| formula | symmetry | case | functional | result |
|---|---|---|---|---|
| monoclinic TaTiW4 | C2/m, #12 | -0.8% [010] uniaxial strain | PBEsol+DMFT | electronic heat capacity coefficient γ 9.330 mJ/(mol K²) |
| tetragonal HfAgIn2 | P4/mmm, #123 | - | r2SCAN meta-GGA | energy above hull 12 meV/atom; cohesive energy 3.69 eV/atom; states at Fermi level 0.32 per eV per atom; unenhanced Sommerfeld coefficient 3.04 mJ/(mol K²); density 10.48 g/cm³; formation energy with spin-orbit coupling -0.179 eV/atom |
| trigonal BaMg5Bi4 | P-3m1, #164 | - | r2SCAN+rVV10 | vibrational entropy (50 K) 79 J/(mol K); vibrational entropy (100 K) 181 J/(mol K); vibrational entropy (200 K) 326 J/(mol K); vibrational entropy (298 K) 420 J/(mol K); vibrational entropy (600 K) 590 J/(mol K); vibrational entropy (1000 K) 717 J/(mol K) |
| orthorhombic Li2Ca7TlN2 | Cmmm, #65 | - | r2SCAN meta-GGA | energy above hull 10 meV/atom; cohesive energy 3.01 eV/atom; states at Fermi level 0.51 per eV per atom; unenhanced Sommerfeld coefficient 14.5 mJ/(mol K²); density 2.80 g/cm³; formation energy with spin-orbit coupling -0.579 eV/atom |
| hexagonal Pt2SbTe2 | P63/mmc, #194 | - | r2SCAN+rVV10 | energy above hull 31 meV/atom; cohesive energy 4.42 eV/atom; states at Fermi level 0.34 per eV per atom; unenhanced Sommerfeld coefficient 3.95 mJ/(mol K²); density 10.99 g/cm³; formation energy with spin-orbit coupling -0.384 eV/atom |
| NiAs-type vanadium(II) sulfide (VS) | - | - | PBEsol+DMFT | electronic heat capacity coefficient γ 6.738 mJ/(mol K²) |
| cubic LiZnPtSn | F-43m, #216 | - | PET-OMAD-S (machine-learned potential) | lowest optical phonon at the zone centre (negative if imaginary) 123.5 cm⁻¹; mean linear thermal expansion coefficient at 300 K 16.46 10⁻⁶/K; mean Grüneisen parameter at 300 K 2.111; heat capacity at constant pressure at 300 K 95.84 J/(mol K); entropy at 298.15 K 145.88 J/(mol K) |
| tetragonal Ni6GeAs | P4/mmm, #123 | - | r2SCAN meta-GGA | energy above hull 33 meV/atom; cohesive energy 4.52 eV/atom; states at Fermi level 0.49 per eV per atom; unenhanced Sommerfeld coefficient 9.28 mJ/(mol K²); density 9.35 g/cm³ |